Calculations on Sc2Co3Si4 in #64 with r2SCAN meta-GGA yield an energy above the convex hull of 44 meV per atom, a cohesive energy of the solid of 5.22 eV per atom, a DOS at the Fermi level of 0.47 per eV per atom, a γ_bare of 9.99 mJ/(mol K²) and a density ρ of 5.31 g/cm3.
Calculations on ScZr3Co8 in #160 with r2SCAN meta-GGA yield an energy above the convex hull of 23 meV per atom, a cohesive energy of the solid of 5.14 eV per atom, a DOS at the Fermi level of 0.61 per eV per atom, a γ_bare of 17.3 mJ/(mol K²) and a density ρ of 7.90 g/cm3.
With r²SCAN+rVV10, we obtain for CsCeFeSe3 in #63 an energy above the convex hull of 43 meV per atom, a cohesive energy of the solid of 4.49 eV per atom, a DOS at the Fermi level of 0.19 per eV per atom, a γ_bare of 2.76 mJ/(mol K²) and a density ρ of 5.05 g/cm3.
Calculations on K2CdSb(SH)S3 in P-1 with r²SCAN+rVV10 yield a vib. entropy (50 K) of 50.4 J/(mol K), a vib. entropy (100 K) of 126.9 J/(mol K), a vib. entropy (200 K) of 239.4 J/(mol K), a vib. entropy (298 K) of 316.8 J/(mol K), a vib. entropy (600 K) of 461.7 J/(mol K) and a vib. entropy (1000 K) of 571.5 J/(mol K).
Calculations on PdCr2Se4 in #227 with r2SCAN meta-GGA yield an energy above the convex hull of 72 meV per atom, a cohesive energy of the solid of 3.66 eV per atom, a DOS at the Fermi level of 0.45 per eV per atom, a γ_bare of 7.49 mJ/(mol K²) and a density ρ of 6.03 g/cm3.
Calculations on Y2MgAg5 in #139 with r2SCAN meta-GGA yield an energy above the convex hull of 89 meV per atom, a cohesive energy of the solid of 3.24 eV per atom, a DOS at the Fermi level of 0.45 per eV per atom, a γ_bare of 8.48 mJ/(mol K²) and a density ρ of 7.40 g/cm3.
With DFT (PBEsol), we obtain for ordered MgS0.2Te0.8 in #119 a lowest q = 0 optical phonon frequency ν_opt (minus sign if imaginary) of 37.43 cm^-1, a relative permittivity ε_r (electronic contribution, averaged over directions) of 5.463, a direction-averaged CLTE at room temperature of 2.331 ×10⁻⁶ K⁻¹, a Grüneisen coefficient at a temperature of 300 K of 0.218, a constant-pressure heat capacity (Cp) at room temperature of 46.50 J/(mol K) and an entropy at 298.15 K of 74.48 J/(mol K).
With r2SCAN meta-GGA, we obtain for Ba12Au6Zn in #204 an energy above the convex hull of 49 meV per atom, a cohesive energy of the solid of 2.94 eV per atom, a DOS at the Fermi level of 0.92 per eV per atom, a γ_bare of 41.2 mJ/(mol K²), a density ρ of 6.02 g/cm3 and a ΔH_f (incl. SOC) of -0.498 eV per atom.
With r2SCAN meta-GGA, we obtain for BaAuIn2Ga in #44 an energy above the convex hull of 54 meV per atom, a cohesive energy of the solid of 3.19 eV per atom, a DOS at the Fermi level of 0.40 per eV per atom, a γ_bare of 4.75 mJ/(mol K²), a density ρ of 7.99 g/cm3 and a ΔH_f (incl. SOC) of -0.578 eV per atom.
With r²SCAN+U, we obtain for YVO3 in #15 a vib. entropy (50 K) of 4.5 J/(mol K), a vib. entropy (100 K) of 19.5 J/(mol K), a vib. entropy (200 K) of 58.0 J/(mol K), a vib. entropy (298 K) of 93.0 J/(mol K), a vib. entropy (600 K) of 168.5 J/(mol K) and a vib. entropy (1000 K) of 229.5 J/(mol K).
Calculations on ZrTiCu in #74 with PBEsol+DMFT yield a coefficient of the T-linear term in the electronic heat capacity of 13.218 mJ/(mol K²).
Calculations on Sr2ScMg3Sn4 in #115 with r2SCAN meta-GGA yield an energy above the convex hull of 63 meV per atom, a cohesive energy of the solid of 3.11 eV per atom, a DOS at the Fermi level of 0.30 per eV per atom, a γ_bare of 7.0 mJ/(mol K²), a density ρ of 4.48 g/cm3 and a ΔH_f (incl. SOC) of -0.535 eV per atom.
Calculations on Cs3LaI6 in P42/m with r²SCAN+rVV10 yield a vib. entropy (50 K) of 184 J/(mol K), a vib. entropy (100 K) of 332 J/(mol K), a vib. entropy (200 K) of 498 J/(mol K), a vib. entropy (298 K) of 596 J/(mol K), a vib. entropy (600 K) of 769 J/(mol K) and a vib. entropy (1000 K) of 896 J/(mol K).
Calculations on Cu5Ag2 in #12 with r2SCAN meta-GGA yield an energy above the convex hull of 91 meV per atom, a cohesive energy of the solid of 3.51 eV per atom, a DOS at the Fermi level of 0.28 per eV per atom, a γ_bare of 4.62 mJ/(mol K²) and a density ρ of 9.61 g/cm3.
With r2SCAN meta-GGA, we obtain for Y2Rh5Ga2Bi in #127 an energy above the convex hull of 0.0 meV per atom, a cohesive energy of the solid of 5.13 eV per atom, a DOS at the Fermi level of 0.24 per eV per atom, a γ_bare of 5.7 mJ/(mol K²), a density ρ of 9.89 g/cm3 and a ΔH_f (incl. SOC) of -0.773 eV per atom.
Calculations on melt-quenched amorphous Hf–Al–O (28.2 at.% Hf, 6.2 at.% Al and 65.6 at.% O) with r²SCAN+rVV10 (remark: a learned potential made the glass) yield a S_vib(300 K) of 2.31 k_B per atom and a zero-point energy of 71.1 meV per atom.